According to r²SCAN + SOC, kuznetsovite (Hg3AsO4Cl) has a r2SCAN-calculated gap including spin-orbit effects of 2.58 eV.
At the r²SCAN + SOC level, Li2U3O20P4 [P-1, triclinic] shows a r2SCAN-calculated gap including spin-orbit effects of 2.39 eV.